Simulation summary

Nb3MoSe2Te6 in P3m1 | r2SCAN+rVV10 | conventional cell volume 307.1 Å³ | number of formula units Z 1
rhombohedral MgTl2N2 in R-3m, rhombohedral | PBE | volume of the conventional unit cell (hexagonal axes, 15 atoms) 242.9 Å³
trigonal ScCu2AlO4 in P-3m1, trigonal | LDA+U | volume of the unit cell (8 atoms) 87.80 Å³
trigonal Ba2SrCd2 in P-3m1, trigonal | PBEsol | unit cell volume (5 atoms) 200.5 Å³
orthorhombic WIr in Cmcm, orthorhombic | PBE | unit cell volume 123.7 Å³ | number of atoms in the cell 8 | volume per atom 15.46 Å³
orthorhombic SrCaNb2B8 in Immm, orthorhombic | HSE06 | unit cell volume 257.5 Å³ | number of formula units Z 2 | volume per atom 10.73 Å³
tetragonal V2Co in I4/mcm, tetragonal | PBEsol | cell volume 146.4 Å³ | number of formula units Z 4
rhombohedral zinc silicon nitride in R3m, rhombohedral | PBEsol | unit cell volume (hexagonal axes) 125.6 Å³ | number of formula units Z 3 | volume per atom 10.47 Å³
rhombohedral Ge5Sn in R32, rhombohedral | PBE | volume of the conventional unit cell (hexagonal axes, 18 atoms) 388.8 Å³ | volume per atom 21.60 Å³
hexagonal LuNi3Zn2 in P6/mmm, hexagonal | r²SCAN | unit cell volume 84.00 Å³ | number of formula units Z 1
Ag5Mn4O10 in P1 | r2SCAN+U | unit-cell volume 226.3 Å³ | number of formula units Z 1
trigonal PbBi4Te7 in P-3m1, trigonal | GFN1-xTB (tight binding) | unit cell volume (12 atoms) 363.3 Å³
V3Ru2 in P4/mmm | r²SCAN | volume of the unit cell (10 atoms) 133.0 Å³ | volume per atom 13.30 Å³
tetragonal Ta2NiH2 in I4/mmm, tetragonal | r²SCAN | unit cell volume (Z = 2) 102.6 Å³
Ni2GaSeS2 in P1 | r²SCAN | unit-cell volume (12 atoms) 224.3 Å³
tetragonal YScN2 in P4/mmm, tetragonal | RPBE | cell volume 54.10 Å³ | number of atoms in the cell 4 | volume per atom 13.53 Å³